DFT results

1. Cs2IrCl4Br2 (I4/mmm): r2SCAN+SOC (remark: doubtful) net magnetisation per formula unit 0.40 μ_B
2. LaMnC2 (P41): r²SCAN (remark: another spin order may be lower) net magnetisation per formula unit 2.28 μ_B
3. TmRh2Ge2 (I4/mmm): r²SCAN (remark: 4f moments left out) net magnetisation per formula unit 0.00 μ_B
4. BaIr$_6$B$_2$ (barium iridium boride) (#123): GGA-PBE net magnetisation per formula unit 0.00 μ_B
5. Cu2GeBr4 (Cmmm): r2SCAN+rVV10 net magnetisation per formula unit 0.00 μ_B
6. Ru$_2$OCl$_6$ (#12): HSE06+D3 net magnetisation per formula unit 0.00 μ_B
7. HfNbCrN$_3$ (hafnium niobium chromium nitride) (#15): MS-PBEl (remark: another spin order may be lower) net magnetisation per formula unit 2.85 μ_B
8. ZnSnVF$_6$ (zinc tin vanadium fluoride) (#163): r2SCAN+U net magnetisation per formula unit 3.00 μ_B
9. ZnMnTi2O6 (R3): r2SCAN+U net magnetisation per formula unit 0.00 μ_B
10. MgZn$_{11}$Mo$_{12}$O$_{48}$ (magnesium zinc molybdenum oxide) (#5): r2SCANh net magnetisation per formula unit 0.00 μ_B
11. Zn$_4$TlAs$_3$ (zinc thallium arsenide) (#166): r2SCAN+rVV10 net magnetisation per formula unit 0.00 μ_B
12. Na3FeCrV3O12 (Ia-3): r²SCAN net magnetisation per formula unit 2.0 μ_B
13. Sc$_3$Be$_3$Al$_2$B (scandium beryllium aluminum boride) (#189): GGA-PBE net magnetisation per formula unit 0.00 μ_B
14. zinc orthogermanate (#62): r2SCAN+rVV10 net magnetisation per formula unit 0.00 μ_B
15. NbOI$_2$Cl (#5): optB86b-vdW net magnetisation per formula unit 0.00 μ_B
16. intermetallic CoPt$_4$Fe$_3$ (#139): PBEsol+SOC (remark: not the ground state; doubtful: the run may have ended in a false, metastable or unconverged electronic or spin state) net magnetisation per formula unit 8.40 μ_B